Computed values

InMg2PN4 [Pmn2_1], magnesium on the indium site by HSE06 (remark: further charges may be stable) => transition level above valence band (0/-1) 0.48 eV, transition level below conduction band (0/-1) 2.73 eV
indium gallium zinc oxide (InGaZnO4) [P2/m], lithium–silicon complex (Li_{Zn}–Si_{Ga}), compositionally ordered alloy by PBE0 => transition level above valence band (+1/0) 0.78 eV
SmNa3Br6 [R-3], zirconium substituting for samarium by HSE06 (remark: 4f levels left out) => transition level above valence band (+1/0) 3.28 eV, transition level below conduction band (+1/0) 2.31 eV, transition level above valence band (0/-1) 4.86 eV, transition level below conduction band (0/-1) 0.73 eV
wurtzite gallium mononitride, carbon–germanium complex (C_{Ga}–Ge_{Ga}) by HSE06 (remark: at or just beyond a band edge in HSE06) => transition level above valence band (+1/0) 3.23 eV, transition level below conduction band (+1/0) -0.03 eV
CuBi2KS4 [Cmc2_1], tin substituting for bismuth, on the 4a site, fractional coordinates 0, 0.35, 0.21 by r2SCAN with HSE06 band edges (remark: further charges may be stable) => transition level above valence band (+1/-1) 0.76 eV, transition level below conduction band (+1/-1) 0.74 eV
BiScTe3 [R3m], Sc vacancy by r2SCAN+rVV10 with HSE06 band edges (remark: further charges may be stable) => transition level above valence band (+1/-3) 0.13 eV, transition level below conduction band (+1/-3) 1.16 eV
orthorhombic yttrium tungstate [Pbcn], tungsten on the yttrium site by HSE06 => transition level above valence band (+3/+2) 1.71 eV, transition level below conduction band (+3/+2) 4.45 eV, transition level above valence band (+2/+1) 2.79 eV, transition level below conduction band (+2/+1) 3.37 eV, transition level above valence band (+1/0) 3.81 eV, transition level below conduction band (+1/0) 2.35 eV
Sr3TeS2 [Immm], vacant strontium site, Wyck. 4i, x/a = 0, y/b = 0, z/c = 0.32 by HSE06 (remark: further charges may be stable) => transition level above valence band (+2/0) 0.48 eV, transition level below conduction band (+2/0) 2.17 eV, transition level above valence band (0/-2) 0.72 eV, transition level below conduction band (0/-2) 1.93 eV
diamond cubic elemental silicon, aluminum–selenium complex (Al_{Si}–Se_{Si}) by r2SCAN (remark: at or just beyond a band edge in HSE06) => transition level above valence band (0/-1) 0.89 eV
GaCuTeSe [Cc], fluorine substituting for tellurium by r2SCAN+rVV10 with HSE06 band edges => transition level above valence band (+1/-1) 0.69 eV, transition level below conduction band (+1/-1) 0.67 eV
ordered Hg0.5Zn0.5Se [I-42d], lithium substituting for zinc by HSE06 (remark: further charges may be stable) => transition level above valence band (+1/-1) 0.09 eV, transition level below conduction band (+1/-1) 0.91 eV
CaF2 [Fm-3m], vacancy of Ca next to interstitial F by HSE06 (remark: the host may rearrange around v_Ca–F_i(+1)) => transition level above valence band (+1/0) 0.86 eV, transition level below conduction band (+1/0) 8.59 eV
PdGeSeS2 [C2/m], germanium on the palladium site by r2SCAN+rVV10 with HSE06 band edges (remark: further charges may be stable) => transition level above valence band (+1/0) 0.66 eV, transition level below conduction band (+1/0) 1.38 eV
ZnHgMg2S4 [I-42m], lanthanum substituting for mercury by HSE06 (remark: further charges may be stable) => transition level above valence band (+1/0) 2.75 eV, transition level below conduction band (+1/0) 0.04 eV
BaPdS2 [Cmcm], F on S's site by HSE06 => transition level above valence band (+1/0) 0.76 eV, transition level below conduction band (+1/0) 0.44 eV, transition level above valence band (0/-1) 0.86 eV, transition level below conduction band (0/-1) 0.33 eV
alpha-Al2O3 [R-3c], Ca on Al's site next to Cl on O's site by HSE06 => transition level above valence band (+2/+1) 0.31 eV, transition level below conduction band (+2/+1) 7.80 eV, transition level above valence band (+1/0) 0.84 eV, transition level below conduction band (+1/0) 7.27 eV